DFT results

compound	space group	method	result
PbP2O7	P21	DFT-r2SCAN	energy above hull 35 meV/atom; cohesive energy 4.88 eV/atom; density 4.47 g/cm³; formation energy with spin-orbit coupling -1.908 eV/atom
intermetallic LaMg₅Pd₂	#71	DFT-r2SCAN	resistivity times mean free path along worst axis 17.2 ×10⁻¹⁶ Ω m²